Computed values

When ordered Mg0.5Cd0.5Se (R3m, No. 160) is calculated with PBEsol, the unit cell volume (hexagonal axes) is 651.5 Å³ and the number of atoms in the cell is 24. When Ba2Al (P-62m) is calculated with MACE-MPA-0 (machine-learned potential), the unit-cell volume (Z = 3) is 387.9 Å³ and the volume per atom is 43.10 Å³. We ran r²SCAN on InNaO8W2 (P2/c, No. 13) and found that its volume of the unit cell (24 atoms) is 296.2 Å³. When Co6NiPd5 (Immm, No. 71) is calculated with r²SCAN, the cell volume V is 308.2 Å³, the number of atoms in the cell is 24 and the volume per atom is 12.84 Å³.